Simulation summary

formula & symmetry & theory & result \\
\hline
BiS2 & #4 & r2SCAN+rVV10 & nearest neighbours (S–S) 2.06 Å; nearest neighbours (Bi–S) 2.60 Å \\
TaIrCu4 & F-43m & DFT-r2SCAN & nearest neighbours (Cu–Cu) 2.36 Å; nearest neighbours (Ir–Cu) 2.78 Å; nearest neighbours (Ta–Cu) 2.78 Å \\
Sc7Ge2Te2 & #44 & DFT-r2SCAN & nearest neighbours (Sc–Ge) 2.72 Å; nearest neighbours (Sc–Te) 2.85 Å \\
Ti2CoB2 & #65 & DFT-r2SCAN & nearest neighbours (B–B) 1.77 Å; nearest neighbours (Co–B) 2.26 Å; nearest neighbours (Ti–B) 2.33 Å \\
Cr2S2BrCl & Pmm2 & r2SCAN+rVV10 & nearest neighbours (Cr–Cl) 2.37 Å; nearest neighbours (Cr–S) 2.38 Å; nearest neighbours (Cr–Br) 2.49 Å \\
Nb3As2 & #83 & DFT-r2SCAN & nearest neighbours (Nb–As) 2.55 Å; nearest neighbours (Nb–Nb) 2.87 Å \\
TaNi2Pt6 & #12 & DFT-r2SCAN & nearest neighbours (Ta–Pt) 2.65 Å; nearest neighbours (Ni–Pt) 2.68 Å; nearest neighbours (Pt–Pt) 2.70 Å \\
Ag10Ge4O13 & #2 & DFT-r2SCAN & nearest neighbours (Ge–O) 1.72 Å; nearest neighbours (Ag–O) 2.14 Å \\
Fe2Ni8Ir & #12 & DFT-r2SCAN & nearest neighbours (Fe–Ni) 2.44 Å; nearest neighbours (Ni–Ni) 2.47 Å; nearest neighbours (Ni–Ir) 2.53 Å \\
RbLi2PuCl6 & #148 & r2SCAN+U & nearest neighbours (Li–Cl) 2.55 Å; nearest neighbours (Pu–Cl) 2.73 Å; nearest neighbours (Rb–Cl) 3.31 Å \\
CaCuAu4Ga2 & #166 & DFT-r2SCAN & nearest neighbours (Au–Ga) 2.60 Å; nearest neighbours (Cu–Au) 2.62 Å; nearest neighbours (Ca–Au) 3.12 Å \\
Sc2GaAl & Pmma & DFT-r2SCAN & nearest neighbours (Sc–Ga) 2.86 Å; nearest neighbours (Sc–Al) 2.91 Å \\
Ca2Y3Pt4 & #14 & DFT-r2SCAN & nearest neighbours (Pt–Pt) 2.81 Å; nearest neighbours (Y–Pt) 2.82 Å; nearest neighbours (Ca–Pt) 3.04 Å \\
Ca3PbTi4O12 & #6 & DFT-r2SCAN & nearest neighbours (Ti–O) 1.86 Å; nearest neighbours (Ca–O) 2.35 Å; nearest neighbours (Pb–O) 2.42 Å \\
Ca2Pt2ZnSn3 & Cm & DFT-r2SCAN & nearest neighbours (Pt–Zn) 2.67 Å; nearest neighbours (Pt–Sn) 2.71 Å; nearest neighbours (Ca–Pt) 2.98 Å \\
Mn2Ni4Zn2C & #139 & DFT-r2SCAN & nearest neighbours (Ni–C) 1.90 Å; nearest neighbours (Mn–C) 1.96 Å; nearest neighbours (Ni–Zn) 2.59 Å \\
Na4CaU3N8 & #166 & DFT-r2SCAN & nearest neighbours (U–N) 2.16 Å; nearest neighbours (Ca–N) 2.44 Å; nearest neighbours (Na–N) 2.52 Å \\
CuF2 & #61 & DFT-r2SCAN & nearest neighbours (Cu–F) 1.90 Å \\
BiPdSe & #156 & DFT-r2SCAN & nearest neighbours (Pd–Se) 2.60 Å; nearest neighbours (Bi–Pd) 2.74 Å \\
HgCdSnSe4 & #82 & r2SCAN+rVV10 & nearest neighbours (Sn–Se) 2.55 Å; nearest neighbours (Cd–Se) 2.66 Å; nearest neighbours (Hg–Se) 2.68 Å \\
Rb2UNbO6 & #225 & r2SCAN+U & nearest neighbours (Nb–O) 2.01 Å; nearest neighbours (U–O) 2.18 Å; nearest neighbours (Rb–O) 2.96 Å \\
InMo6Se4S4 & #1 & DFT-r2SCAN & nearest neighbours (Mo–S) 2.41 Å; nearest neighbours (Mo–Se) 2.53 Å; nearest neighbours (In–S) 2.59 Å \\
CaH2Cl6 & #15 & r2SCAN+rVV10 & nearest neighbours (H–Cl) 1.32 Å; nearest neighbours (Cl–Cl) 2.02 Å; nearest neighbours (Ca–Cl) 2.71 Å \\
La2Pt8Ge & Amm2 & DFT-r2SCAN & nearest neighbours (Pt–Ge) 2.33 Å; nearest neighbours (Pt–Pt) 2.66 Å; nearest neighbours (La–Pt) 3.05 Å \\
Ba4Zr3TiO12 & P4/mmm & DFT-r2SCAN & nearest neighbours (Ti–O) 1.93 Å; nearest neighbours (Zr–O) 2.08 Å; nearest neighbours (Ba–O) 2.84 Å \\
Ba2AgAu4Ge3 & P-4m2 & DFT-r2SCAN & nearest neighbours (Au–Ge) 2.59 Å; nearest neighbours (Ag–Au) 2.72 Å; nearest neighbours (Ba–Ag) 3.52 Å \\
SbCl5 & #14 & r2SCAN+rVV10 & nearest neighbours (Sb–Cl) 2.32 Å \\
MoMn5Co6 & #71 & DFT-r2SCAN & nearest neighbours (Mo–Co) 2.48 Å; nearest neighbours (Mn–Co) 2.49 Å \\
Y4Sn2C & #139 & DFT-r2SCAN & nearest neighbours (Y–C) 2.40 Å; nearest neighbours (Y–Sn) 3.18 Å \\
Li2TlTmCl6 & #148 & r2SCAN+rVV10 & nearest neighbours (Li–Cl) 2.52 Å; nearest neighbours (Tm–Cl) 2.59 Å; nearest neighbours (Tl–Cl) 3.18 Å \\
BiGaS3 & #40 & r2SCAN+rVV10 & nearest neighbours (Ga–S) 2.23 Å; nearest neighbours (Bi–S) 2.69 Å \\
Hf2TiNi3PdAs4 & Pm & DFT-r2SCAN & nearest neighbours (Ni–As) 2.32 Å; nearest neighbours (Pd–As) 2.51 Å; nearest neighbours (Hf–As) 2.59 Å; nearest neighbours (Ti–As) 2.64 Å \\